Computed values

- rhombohedral magnesium hafnium arsenide MgHfAs2 [R3m, rhombohedral]: MS1 density of states N(E) averaged over approximately EF ± 0.4 eV 0.228 states/eV per atom
- tetragonal PbTiO3, under uniaxial strain of -2% in the [100] direction: DD-r2SCANH calculated direct gap Eg,dir 4.250 eV
- monoclinic cesium cerium neptunium sulfide Cs2CeNp2S6 [C2/m, monoclinic]: r2SCAN+rVV10 shifted to the HSE06 gap calculated E_onset − Eg 0.00 eV, direct absorption onset at α = 10 μm⁻¹ 2.18 eV, direct absorption coefficient at 589 nm 1.2 per μm, limiting efficiency of a 0.5-micrometre-thick solar cell based on the direct absorption spectrum 22.5 %
- C13H7Cl2N2O2 [P-1]: r2SCAN+rVV10 shifted to the HSE06 gap long-wavelength refractive index 1.90, high-frequency dielectric constant 3.63, n at 589 nm 2.18, static electronic birefringence 0.355, refractive-index anisotropy at 589 nm 0.550, direct absorption onset at α = 1 μm⁻¹ 2.16 eV
- cubic nickel manganese sulfide NiMn2S4 [Fd-3m, cubic]: r²SCAN EFG asymmetry parameter η at the S site 0.00, modulus of the sulfur nuclear quadrupole coupling e²Qq/h 2.03 MHz, position of the highest-frequency peak in the sulfur NQR spectrum 1.02 MHz
- I-42d ZnGeP2(101) grown on I-42d CuGaSe2(101), lattice match 2: r2SCAN+rVV10 work of separation per unit interface area 1.31 J/m2, shortest cross-interface distance d_min 2.18 Å
- Ni(111)/MgTiO3(10−14): r2SCAN+rVV10 with HSE06 band edges Schottky barrier height for electrons 1.24 eV
- HfTi2In [P4/mmm]: r²SCAN size of the spin moment per titanium atom with spin-orbit interaction included 0.87 Bohr magnetons